Calculated properties

bismuth mercury titanium oxide Bi$_{2}$HgTiO$_{6}$ (R3) by HSE06 → cell volume (hexagonal axes, Z = 3) 437.4 Å³
yttrium vanadium oxide Y$_{5}$V$_{2}$O$_{12}$ (C2/m) by PBE+U → cell volume 493.2 Å³, number of formula units Z 2